DFT results

Cd in place of Ga or In at the interface of In0.25Ga0.75As on GaAs(001), 1.56×10¹⁴ per cm² | r2SCAN meta-GGA | energy relative to the main interface site (in place of Ga, in the interior of GaAs): 0.23 eV | energy relative to the main interface site (in place of Ga, in the seventh atomic layer of GaAs): 0.23 eV | energy relative to the main interface site (in place of Ga, in the third atomic layer of GaAs): 0.17 eV | energy relative to the main interface site (in place of Ga, in the first atomic layer of GaAs): 0.17 eV | energy relative to the main interface site (in place of In, in the second atomic layer of In0.25Ga0.75As): 0.23 eV | energy relative to the main interface site (in place of Ga, in the second atomic layer of In0.25Ga0.75As): 0.00 eV
boron antimonide (BSb) (#216) | DFT (PBEsol) | energy of formation: 0.36 eV/atom
benitoite-type BaO9Si3Sn, Si_Sn | r²SCAN with HSE06 band edges | emission width at 300 K (electron capture at charge +1): 0.83 eV
In3GaO6 (Ia-3), O vacancy | r²SCAN with HSE06 band edges (remark: further charges may be stable) | unpaired electrons (charge +2): 0.00 | unpaired electrons (charge +1): 1 | unpaired electrons (charge 0): 0.00
indium tantalum sulfide InTaS2 (#187) | r2SCAN meta-GGA | highest mode slope: 5.6 cm-1/GPa | highest mode Gruneisen parameter: 0.81 | least Gruneisen parameter of modes from 50 cm-1: 0.54 | bulk modulus: 57 GPa
V2Mn (I4/mmm), -1.5% biaxial strain in the (110) plane | DFT (PBEsol) | volume: 11.7 Å³/atom
Co-Ru-Ir compound Co2Ru2Ir5 (#2) | r2SCAN meta-GGA | bulk modulus: 314 GPa
AlSi6P (R3m) | r2SCAN meta-GGA | volume: 20.4 Å³/atom
potassium copper palladium fluoride K3CuPd2F9 (#12) | r²SCAN+U | nearest neighbours (Cu–F): 1.89 Å | nearest neighbours (Pd–F): 2.13 Å | nearest neighbours (K–F): 2.81 Å
hafnon (hafnium silicate) | r2SCAN meta-GGA | specific heat at 300 K: 0.370 J/(g K)
Hf2S3Se3Sn (#146) | TPSS (remark: doubtful: it includes the strain energy of another functional's geometry) | energy of formation: -1.08 eV/atom
alpha-NaFeO2-type HfN2Sr | r2SCAN meta-GGA | density: 8.57 g/cm³ | cohesive energy: 6.06 eV/atom
Sc-Zr-Ir compound Sc2Zr2Ir3 (#166) | r2SCAN meta-GGA | states at the Fermi level per eV per atom of its element (Sc 3d): 0.35 | states at the Fermi level per eV per atom of its element (Zr 4d): 0.40 | states at the Fermi level per eV per atom of its element (Ir 5d): 0.12
BaMg2FeH8 (P-3m1) | r2SCAN meta-GGA | bulk over shear modulus: 1.29 | longitudinal sound speed: 5.77 km/s | transverse sound speed: 3.56 km/s | mean sound speed: 3.93 km/s | Debye temperature: 539 K | minimum lattice thermal conductivity: 1.5 W/(m K)
gallium (Ga) (#166), at a pressure of 3 GPa | r2SCAN meta-GGA | lowest optical phonon at the zone centre (negative if imaginary): 43.10 cm⁻¹
monoclinic sodium azide | r²SCAN shifted to the HSE06 gap | refractive index at 589 nm (along b): 1.40 | refractive index at 589 nm (at 16° from a): 1.40 | refractive index at 589 nm (at 32° from c): 2.33; vs measured: NaN3 (R-3m): refractive index = 1.38 (in the basal plane)
Sr4Mg3F14 (P-62m) | r2SCAN meta-GGA | electron Frohlich coupling: 4.71 | electron polaron binding: 227 meV | electron polaron mass: 1.8 m_e | mean longitudinal polar phonon: 45 meV
Al3BC3 (P63cm), C on B's site, site 4b at 1/3 2/3 0.26, in the growth that favours it most | r²SCAN with HSE06 band edges | formation energy with Fermi level in mid gap: 1.07 eV
InO12P2STa (#9), In_i | r²SCAN with HSE06 band edges (remark: further charges may be stable) | zero phonon line (electron capture at charge +3): 3.32 eV | relaxation energy (electron capture at charge +3): 2.00 eV | mean phonon energy (electron capture at charge +3): 43 meV | classical barrier to nonradiative capture (electron capture at charge +3): 0.22 eV | emission peak if radiative (electron capture at charge +3): 1.32 eV | emission width at 300 K (electron capture at charge +3): 0.84 eV
defect chalcopyrite zinc indium telluride | derived from HSE06, and from the study of doping limits (r²SCAN, against HSE06's band edges) | span between the two doping limits: 0.89 eV
Ba-Ag-Zn compound BaAg2Zn2 (#2) | r2SCAN meta-GGA | plasma frequency: 3.66 eV | rms Fermi velocity: 5.05 ×10⁵ m/s | resistivity times mean free path: 20.4 ×10⁻¹⁶ Ω m² | lowest plasma frequency: 3.23 eV | highest plasma frequency: 4.09 eV | resistivity times mean free path along best axis: 17.2 ×10⁻¹⁶ Ω m²
scandium nickel carbide ScNiC2 (#129), (100) face, 5.0 Å thick film | SG4 (remark: doubtful: it includes the strain energy of another functional's geometry) | surface energy: 2.27 J/m2
Mg-Ga-Al compound Mg3Ga12Al (#123) | r2SCAN meta-GGA | resistivity times mean free path along worst axis: 10.3 ×10⁻¹⁶ Ω m²
Sb3SiZr2 (#115) | r2SCAN meta-GGA | states at the Fermi level: 0.27 per eV per atom